DFT results

- zirconium disilicide (ZrSi2) (Cmcm): PBEsol cell volume V (Z = 4) 195.8 Å³
- Hf3N (P6_322): vdW-DF-C09 cell volume V 136.5 Å³, number of formula units Z 2
- copper zinc tin sulphide (Cu2ZnSnS4) (I-4): PBEsol+D3(BJ) cell volume V (16 atoms) 303.9 Å³
- SiO2 (P3121): LDA cell volume V (9 atoms) 110.9 Å³, volume per atom 12.32 Å³
- Fr3CoF6 (P-1): r²SCAN+U cell volume V (Z = 1) 220.3 Å³
- In4GaSb5 (Imm2): r²SCAN+SOC cell volume V 677.5 Å³, number of formula units Z 2
- SrCaZn2Te2O10 (C2): SevenNet-0 (machine-learned potential) cell volume V 443.8 Å³, number of formula units Z 2
- Y2ScAlN4 (R-3m): MACE-MPA-0 (machine-learned potential) cell volume V (hexagonal axes) 295.3 Å³, number of formula units Z 3
- Pb2TiSnO6 (P4mm): MACE-MPA-0 (machine-learned potential) cell volume V (Z = 1) 135.6 Å³, volume per atom 13.56 Å³
- CoAl2Si2 (C2/m): MACE-MPA-0 (machine-learned potential) cell volume V (Z = 4) 279.1 Å³
- 2H-zinc monosulfide: r2SCAN cell volume V 77.91 Å³, number of formula units Z 2, volume per atom 19.48 Å³
- Fe2VSi (Ama2): r2SCAN cell volume V 188.3 Å³, number of formula units Z 4
- LiMoO2 (R-3m): r²SCAN+U cell volume V (hexagonal axes) 121.9 Å³, number of formula units Z 3
- Ba2Sr2InGa3Al4 (I4mm): r2SCAN cell volume V 658.2 Å³, number of formula units Z 2
- Ba2TiS2Se2 (I4/mmm): r2SCAN cell volume V 377.3 Å³, number of atoms in the cell 14, volume per atom 26.95 Å³
- MgRh5 (P-62m): HSEsol cell volume V (Z = 1) 81.18 Å³, volume per atom 13.53 Å³
- Sn4PbHgSe6 (C2/m): PBEsol cell volume V (Z = 2) 626.0 Å³
- LiLa2O3H (Immm): HSE06 cell volume V (Z = 2) 171.7 Å³
- IrCuAl6 (P-6m2): PET-OMat-S (machine-learned potential) cell volume V (8 atoms) 125.4 Å³
- LiHf2TiN4 (I-4m2): r2SCAN cell volume V (Z = 2) 168.6 Å³
- Pt7Sb (Fm-3m): rev-vdW-DF2 cell volume V (Z = 4) 514.2 Å³, volume per atom 16.07 Å³
- V3Mn (Cmmm): SevenNet-0 (machine-learned potential) (remark: doubtful: it relaxed to a cell whose proportions differ from the given one's by over 8%) cell volume V 100.2 Å³, number of atoms in the cell 8
- Li3Al2 (R-3m): PBEsol cell volume V (hexagonal axes, 15 atoms) 241.0 Å³, volume per atom 16.07 Å³
- Ba3CaZn2N2Sb2 (Pm): HSE06 cell volume V (10 atoms) 272.7 Å³
- In2AlGaP3As (Cm): MACE-MPA-0 (machine-learned potential) cell volume V (16 atoms) 388.2 Å³
- SrCuGaSi2 (I-4m2): PBEsol cell volume V (Z = 2) 180.0 Å³
- Al3Ni2 (P4/mmm): vdW-DF-cx cell volume V 129.5 Å³, number of formula units Z 2, volume per atom 12.95 Å³
- EuCoGa5 (P4/mmm): r2SCAN cell volume V 122.1 Å³, number of atoms in the cell 7, volume per atom 17.44 Å³
- elemental tantalum (Ta) (Pm-3n): SCAN+rVV10 cell volume V (8 atoms) 143.2 Å³
- Bi6MgO7(PO4)2 (C2): r2SCAN cell volume V 1384 Å³, number of formula units Z 4
- CdHg3S2Te2 (Amm2): HSE06 cell volume V 485.1 Å³, number of formula units Z 2, volume per atom 30.32 Å³
- Ta2SiC (P6_3/mmc): PBEsol cell volume V (8 atoms) 108.2 Å³